MACE-MPA-0 (machine-learned potential) gives Ni3SnIn2 (P-6m2) a lowest zone-centre optic mode frequency (negative when imaginary) of 69.00 cm-1.
r²SCAN+rVV10 predicts that NiO2Rb3 (P4_2/mnm) has a ΔH_f of -1.15 eV/atom.
r²SCAN+U gives CaF6Mo (P4_2/mcm) a ΔH_f of -3.31 eV/atom.
G0W0 with the Bethe-Salpeter equation (from r²SCAN) gives F11PSi2 (P3m1) a lowest direct exciton energy (G0W0+BSE) of 8.26 eV and a calculated exciton binding energy E_b accounted for in the optical band gap of 2.99 eV.
DFT-r2SCAN predicts that PdPtSn2 (P-3m1) has a volume of 20.2 A^3/atom.
DFT-PBE predicts that A-type La2O3 ((0001) biaxial strain, ε = -0.5%) has a static dielectric constant κ of 30.0. In the lab, unstrained La2O3 (P-3m1) shows a static permittivity of 30 (approximate).
DFT-r2SCAN predicts that Pd2PtTl3 (P-3m1) has a volume of 19.3 A^3/atom.
DFT-PBEsol predicts that the (111) surface of Pt3Al (Pm-3m) (4.5 Å film) has an electronic density of states near the Fermi level (within about 0.2 eV) of 0.951 states/eV per atom.